DFT results

Task: estimate the r²SCAN with HSE06 band edges result for a zirconium-for-lanthanum substitution in La2ScAlO6 in #14.
Answer: unpaired electrons (charge +1) 0.00, unpaired electrons (charge 0) 1, unpaired electrons (charge -1) 2, unpaired electrons (charge -2) 1 and unpaired electrons (charge -3) 0.00

Q: What does DFT-r2SCAN give for ZrCo4In in #216?
A: The states at the Fermi level per eV per atom of its element (Zr 4d) is 0.76, the states at the Fermi level per eV per atom of its element (Co 3d) is 1.53, the states at the Fermi level per eV per atom of its element (In 5s) is 0.034 and the states at the Fermi level per eV per atom of its element (In 5p) is 0.70.